Calculated properties

At the r2SCAN+U level, NiMgO2 (P4/mmm, No. 123) (T = 600 K) shows a phononic part of the thermal conductivity of 19 W/(m K), an isotopically pure lattice thermal conductivity of 20 W/(m K), a polycrystalline lattice thermal conductivity (100 nm grain size) of 11 W/(m K), a phononic thermal diffusivity of 4.5 mm²/s, a constant-volume volumetric heat capacity ρc_v of 4.21 MJ/(m³ K) and a heat-capacity-weighted anharmonic phonon linewidth as a percentage of frequency of 2.6.
At the r2SCAN+U level, CoMg14CaO16 (P4/mmm, No. 123) (T = 600 K) shows a phononic part of the thermal conductivity of 10 W/(m K), an isotopically pure lattice thermal conductivity of 10 W/(m K), a polycrystalline lattice thermal conductivity (100 nm grain size) of 6.3 W/(m K), a phononic thermal diffusivity of 2.5 mm²/s, a constant-volume volumetric heat capacity ρc_v of 3.98 MJ/(m³ K) and a heat-capacity-weighted anharmonic phonon linewidth as a percentage of frequency of 2.8.
According to r2SCAN+rVV10, neodymium bromide (NdBr3) (Cmcm, No. 63) (T = 300 K) has a phononic part of the thermal conductivity of 2.1 W/(m K), an isotopically pure lattice thermal conductivity of 2.1 W/(m K), a polycrystalline lattice thermal conductivity (100 nm grain size) of 1.6 W/(m K), a phononic thermal diffusivity of 1.5 mm²/s, a constant-volume volumetric heat capacity ρc_v of 1.35 MJ/(m³ K) and a heat-capacity-weighted anharmonic phonon linewidth as a percentage of frequency of 2.3.
According to DFT (r2SCAN), ScBiO4 (Cmmm, No. 65) (T = 600 K) has a phononic part of the thermal conductivity of 10 W/(m K), an isotopically pure lattice thermal conductivity of 10 W/(m K), a polycrystalline lattice thermal conductivity (100 nm grain size) of 7.2 W/(m K), a phononic thermal diffusivity of 3.4 mm²/s, a constant-volume volumetric heat capacity ρc_v of 3.00 MJ/(m³ K) and a heat-capacity-weighted anharmonic phonon linewidth as a percentage of frequency of 3.1.
At the DFT (r2SCAN) level, M-Ta3LiO8 (T = 300 K) shows a phononic part of the thermal conductivity of 3.3 W/(m K), an isotopically pure lattice thermal conductivity of 3.3 W/(m K), a polycrystalline lattice thermal conductivity (100 nm grain size) of 2.6 W/(m K), a phononic thermal diffusivity of 1.2 mm²/s, a constant-volume volumetric heat capacity ρc_v of 2.71 MJ/(m³ K) and a heat-capacity-weighted anharmonic phonon linewidth as a percentage of frequency of 3.2.
According to DFT (r2SCAN), RhSrGe3 (I4mm, No. 107) (T = 600 K) (remark: metallic, and in good metals electrons carry most of the heat; by r2SCAN, their part is 26 W/(m K) at 300 K; the lattice part leaves out scattering by electrons, so may be too high) has a κph ∥ a of 1.8 W/(m K), a b-axis lattice thermal conductivity of 1.8 W/(m K) and a κL,c of 1.7 W/(m K).
According to DFT (r2SCAN), SnBaTeO6 (P312, No. 149) (T = 600 K) has a phononic part of the thermal conductivity of 3.3 W/(m K), an isotopically pure lattice thermal conductivity of 3.3 W/(m K), a polycrystalline lattice thermal conductivity (100 nm grain size) of 2.7 W/(m K), a phononic thermal diffusivity of 1.4 mm²/s, a constant-volume volumetric heat capacity ρc_v of 2.40 MJ/(m³ K) and a heat-capacity-weighted anharmonic phonon linewidth as a percentage of frequency of 2.4.
According to r2SCAN+U, FeMnLiO4 (Imma, No. 74) (T = 600 K) has a κph ∥ a of 9.7 W/(m K), a b-axis lattice thermal conductivity of 7.5 W/(m K) and a κL,c of 8.2 W/(m K).
According to DFT (r2SCAN), double perovskite NbDySr2O6 (T = 300 K) has a κph ∥ a of 2.7 W/(m K), a b-axis lattice thermal conductivity of 2.7 W/(m K) and a κL,c of 2.7 W/(m K).
At the DFT (r2SCAN) level, BaRhAsO6 (P312) (at 600 K) shows a phononic part of the thermal conductivity of 3.4 W/(m K), an isotopically pure lattice thermal conductivity of 3.4 W/(m K), a polycrystalline lattice thermal conductivity (100 nm grain size) of 2.9 W/(m K), a phononic thermal diffusivity of 1.3 mm²/s, a constant-volume volumetric heat capacity ρc_v of 2.67 MJ/(m³ K) and a heat-capacity-weighted anharmonic phonon linewidth as a percentage of frequency of 3.4.
At the DFT (r2SCAN) level, TiCr3Cu2S8 (R-3m, No. 166) (T = 600 K) (remark: metallic, and in good metals electrons carry most of the heat; the lattice part leaves out scattering by electrons, so may be too high) shows a κph ∥ a of 4.6 W/(m K), a b-axis lattice thermal conductivity of 4.6 W/(m K) and a κL,c of 3.9 W/(m K).
According to r2SCAN+U, Na4NiTeO6 (P-1) (at 600 K) has a phononic part of the thermal conductivity of 1.7 W/(m K), an isotopically pure lattice thermal conductivity of 1.7 W/(m K), a polycrystalline lattice thermal conductivity (100 nm grain size) of 1.5 W/(m K), a phononic thermal diffusivity of 0.49 mm²/s, a constant-volume volumetric heat capacity ρc_v of 3.41 MJ/(m³ K) and a heat-capacity-weighted anharmonic phonon linewidth as a percentage of frequency of 6.0.
At the r2SCAN+U level, ErMn2O5 (Pbam) (at 300 K) shows a κph ∥ a of 6.9 W/(m K), a b-axis lattice thermal conductivity of 9.2 W/(m K) and a κL,c of 11 W/(m K).
According to DFT (r2SCAN), Sr2YNbO6 (P21/c) (at 300 K) has a phononic part of the thermal conductivity of 2.8 W/(m K), an isotopically pure lattice thermal conductivity of 2.8 W/(m K), a polycrystalline lattice thermal conductivity (100 nm grain size) of 2.2 W/(m K), a phononic thermal diffusivity of 1.2 mm²/s, a constant-volume volumetric heat capacity ρc_v of 2.41 MJ/(m³ K) and a heat-capacity-weighted anharmonic phonon linewidth as a percentage of frequency of 3.5.
At the r2SCAN+rVV10 level, Cd4MgSe5 (R3m, No. 160) (T = 300 K) shows a phononic part of the thermal conductivity of 4.8 W/(m K), an isotopically pure lattice thermal conductivity of 4.9 W/(m K), a polycrystalline lattice thermal conductivity (100 nm grain size) of 2.6 W/(m K), a phononic thermal diffusivity of 3.4 mm²/s, a constant-volume volumetric heat capacity ρc_v of 1.42 MJ/(m³ K) and a heat-capacity-weighted anharmonic phonon linewidth as a percentage of frequency of 2.1.
According to DFT (r2SCAN), SnCoMn2 (Imm2, No. 44) (T = 600 K) (remark: metallic, and in good metals electrons carry most of the heat; the lattice part leaves out scattering by electrons, so may be too high) has a κph ∥ a of 2.1 W/(m K), a b-axis lattice thermal conductivity of 2.2 W/(m K) and a κL,c of 1.8 W/(m K).